Q: What does DFT (PBE) give for TaW2 (Fmmm)?
A: The conventional cell volume (Z = 4) is 200.4 Å³.

Q: What does r2SCAN meta-GGA give for Hf4ZrTi2IrSi8 (Pm)?
A: The cell volume is 256.3 Å³ and the number of atoms in the cell is 16.

Q: What does HSE06 hybrid DFT give for BaLa2ZnO5 (I4/mcm)?
A: The cell volume V (36 atoms) is 550.4 Å³.

Task: estimate the SevenNet-0 (machine-learned potential) result for NaNiO2 (P2/c).
Answer: volume of the unit cell 82.75 Å³ and number of formula units Z 2

Task: estimate the vdW-DF-C09 result for HfTi3WC5 (R3m).
Answer: cell volume V (hexagonal axes, Z = 3) 315.2 Å³ and volume per atom 10.51 Å³

Task: estimate the HSE06 hybrid DFT result for AuAlSeS (P2).
Answer: conventional cell volume 162.9 Å³ and number of formula units Z 2

Q: What does SevenNet-l3i5 (machine-learned potential) give for NaTiO2 (R-3m)?
A: The volume of the conventional unit cell (hexagonal axes) is 158.7 Å³, the number of atoms in the cell is 12 and the volume per atom is 13.22 Å³.

Task: estimate the LDA+SOC result for IrRhCdGa (F-43m).
Answer: unit-cell volume 230.9 Å³ and number of atoms in the cell 16

Q: What does DFT (PBEsol) give for GaAl3N3As (P3m1)?
A: The volume of the unit cell (8 atoms) is 104.5 Å³ and the volume per atom is 13.06 Å³.

Task: estimate the PET-OMat-S (machine-learned potential) result for MnFe4Pd4Ni (P4mm).
Answer: volume of the unit cell 134.9 Å³, number of atoms in the cell 10 and volume per atom 13.49 Å³

Q: What does DFT (PBE) give for Fe2CoAu (Pmmm)?
A: The conventional cell volume is 53.05 Å³ and the number of formula units Z is 1.

Task: estimate the r²SCAN+rVV10 result for K2Si4O9 (P63/m).
Answer: unit cell volume 356.7 Å³ and number of atoms in the cell 30

Task: estimate the r2SCAN meta-GGA result for Ta4ReNiC4 (P4/nmm).
Answer: volume of the unit cell (Z = 2) 229.4 Å³

Task: estimate the r2SCAN meta-GGA result for Zr2AgSi (Cmcm).
Answer: volume of the unit cell (16 atoms) 305.6 Å³

Q: What does r2SCAN meta-GGA give for LiAlO2 (Ia-3d)?
A: The cell volume (Z = 24) is 1174 Å³.

Q: What does PET-OMat-S (machine-learned potential) give for MgCd3SeTe3 (P3m1)?
A: The volume of the unit cell is 273.9 Å³ and the number of formula units Z is 1.

Task: estimate the PET-OMat-S (machine-learned potential) result for Fe5CoNi6 (Cmmm).
Answer: unit cell volume 267.4 Å³ and number of formula units Z 2

Task: estimate the r²SCAN+rVV10 result for ScNb2B6 (P6/mmm).
Answer: unit-cell volume (9 atoms) 84.72 Å³ and volume per atom 9.414 Å³

Task: estimate the MACE-MPA-0 (machine-learned potential) result for double perovskite NaBa2ReO6.
Answer: volume of the unit cell 594.3 Å³ and number of formula units Z 4

Task: estimate the r2SCAN meta-GGA result for perovskite CaMnO3 (Pnma) (remark: not the ground state).
Answer: conventional cell volume (20 atoms) 207.1 Å³

Q: What does r2SCAN meta-GGA give for ZnMoN2 (P63mc)?
A: The conventional cell volume (8 atoms) is 83.84 Å³ and the volume per atom is 10.48 Å³.

Q: What does r²SCAN+D3(BJ) give for montroydite (HgO) (Pnma) (remark: doubtful: two programs disagree under rev-vdW-DF2)?
A: The conventional cell volume is 129.8 Å³ and the number of formula units Z is 4.

Task: estimate the DFT (PBEsol) result for BaAgSb (P63/mmc).
Answer: unit cell volume 182.1 Å³ and number of atoms in the cell 6

Q: What does DFT-LDA give for yellow InI3?
A: The cell volume V (Z = 4) is 640.1 Å³.

Task: estimate the r²SCAN+U result for Cs3Cu4Hg(SO4)8 (P1).
Answer: cell volume (Z = 1) 703.7 Å³

Task: estimate the GFN1-xTB (tight binding) result for In3GaN4 (P3m1).
Answer: cell volume 129.1 Å³ and number of formula units Z 1

Task: estimate the SevenNet-l3i5+D3(BJ) (machine-learned potential) result for CsTaOI3Br (P1).
Answer: unit-cell volume (Z = 1) 233.9 Å³

Task: estimate the r²SCAN-L result for Ag3PS4 (P-43m).
Answer: volume of the conventional unit cell 176.6 Å³, number of atoms in the cell 8 and volume per atom 22.07 Å³

Task: estimate the PET-OMAD-S (machine-learned potential) result for NbTiWSi6 (P2).
Answer: volume of the conventional unit cell (9 atoms) 124.1 Å³

Q: What does r²SCAN+rVV10 give for Cs2SrBr2Cl2 (I4/mmm)?
A: The unit cell volume (Z = 2) is 562.5 Å³.

Task: estimate the HSE06 hybrid DFT result for NaAgCdGeO4 (I-4).
Answer: unit-cell volume 236.4 Å³ and number of atoms in the cell 16

Task: estimate the r2SCAN meta-GGA result for ZrSSe (Pnma).
Answer: unit cell volume 262.8 Å³, number of atoms in the cell 12 and volume per atom 21.90 Å³